According to DFT-r2SCAN, BGaPt₃ (P2₁/m, monoclinic) has a unit cell volume (10 atoms) of 141.1 Å³ and a volume per atom of 14.11 Å³.
At the RPBE+D4 level, 3C-AlN shows a cell volume V of 82.29 Å³ and a number of atoms in the cell of 8.
According to DFT-r2SCAN, Mg₄Ni₂O₈Pt (I4/mmm, tetragonal) has a unit cell volume (30 atoms) of 298.8 Å³.
According to r2SCAN+rVV10, AsInSe₂Ta₂ (P6̄m2, hexagonal) has a cell volume (6 atoms) of 127.7 Å³ and a volume per atom of 21.29 Å³.
At the DFT-PBEsol level, Zn5S4Te (I-4m2) shows a volume of the unit cell (20 atoms) of 417.0 Å³.
According to DFT-PBE, BaGa2Se4 (I422) has a volume of the unit cell of 419.0 Å³ and a number of atoms in the cell of 14.
At the r2SCAN+rVV10 level, Cs2Ti3O7 (P-421m) shows a cell volume (Z = 2) of 464.6 Å³.
According to DFT-PBEsol, AlAs₃Ga₂InSb (Pm, monoclinic) has a unit-cell volume of 203.8 Å³ and a number of formula units Z of 1.
At the DFT (LDA) level, Cl₂PRh (P3m1, trigonal) shows a volume of the conventional unit cell of 75.25 Å³ and a number of formula units Z of 1.
According to SevenNet-l3i5 (machine-learned potential), Co₄Fe₃MnP₄ (Pm, monoclinic) has a conventional cell volume (Z = 1) of 131.4 Å³.
At the DFT-r2SCAN level, ScSn (Cmcm) shows a volume of the conventional unit cell of 189.9 Å³ and a number of formula units Z of 4.
At the PET-OMAD-S (machine-learned potential) level, CHfNZr (R3m, rhombohedral) shows a conventional cell volume (hexagonal axes, 12 atoms) of 144.4 Å³ and a volume per atom of 12.03 Å³.
According to DFT-PBEsol, Os (P63/mmc) has a unit cell volume of 27.78 Å³ and a number of atoms in the cell of 2.
According to DFT-PBE, costibite CoSSb has a cell volume V of 103.5 Å³, a number of atoms in the cell of 6 and a volume per atom of 17.25 Å³.
At the DFT-HSE06 level, HgSn₂Te₅Zn₂ (Imm2, orthorhombic) shows a unit cell volume (20 atoms) of 555.8 Å³.
According to DFT-r2SCAN, cubic double perovskite MgO₆Sr₂W has a unit-cell volume of 495.2 Å³ and a number of atoms in the cell of 40.
According to DFT-PBEsol, Co₂PtSi₄W₂ (P3m1, trigonal) has a unit cell volume of 129.9 Å³ and a number of formula units Z of 1.
According to r2SCAN-L, LaSiZn (P6̄m2, hexagonal) has a volume of the conventional unit cell (Z = 1) of 67.45 Å³ and a volume per atom of 22.48 Å³.
At the optB88-vdW level, rock-salt BP shows a volume of the unit cell (Z = 4) of 82.69 Å³ and a volume per atom of 10.34 Å³.
At the DFT-r2SCAN level, Au2PdInSn4 (P2/m) shows a unit cell volume (Z = 1) of 189.6 Å³.
At the DFT-r2SCAN level, ZrFe4Al8 (I4/mmm) shows a unit cell volume (26 atoms) of 366.6 Å³.
According to DFT-r2SCAN, B₉Cu₄Se₉ (P1̄, triclinic) has a conventional cell volume of 861.1 Å³ and a number of formula units Z of 2.
According to DFT-r2SCAN, AsNaZn (P4/nmm, tetragonal) has a unit cell volume (6 atoms) of 121.0 Å³.
At the DFT-r2SCAN level, Cd₃Hg₃Se₅Te (P3m1, trigonal) shows a cell volume (12 atoms) of 362.0 Å³ and a volume per atom of 30.17 Å³.
At the DFT (LDA) level, AgIr₃ (Pm3̄m, cubic) shows a unit cell volume (Z = 1) of 57.04 Å³.
At the r2SCAN+rVV10 level, CuSbS3 (R-3) shows a volume of the conventional unit cell (hexagonal axes) of 620.7 Å³, a number of atoms in the cell of 30 and a volume per atom of 20.69 Å³.
At the DFT-r2SCAN level, RuTa₃ (Pm3̄n, cubic) shows a cell volume of 135.4 Å³ and a number of formula units Z of 2.
According to DFT-HSE06, AlIn₂Ir₃ (P4/mmm, tetragonal) has a conventional cell volume (6 atoms) of 93.24 Å³.
According to PBE+D3(BJ), AlB₃N₄ (Imm2, orthorhombic) has a conventional cell volume of 164.5 Å³ and a number of atoms in the cell of 16.
According to DFT-PBEsol, AuInPd₂ (P3̄m1, trigonal) has a unit-cell volume (4 atoms) of 66.82 Å³ and a volume per atom of 16.70 Å³.
According to DFT-r2SCAN, Al₃NiTi₂ (P6₃/mmc, hexagonal) has a cell volume of 177.8 Å³ and a number of atoms in the cell of 12.
At the WC level, K₂NaP (F4̄3m, cubic) shows a cell volume (Z = 4) of 425.1 Å³.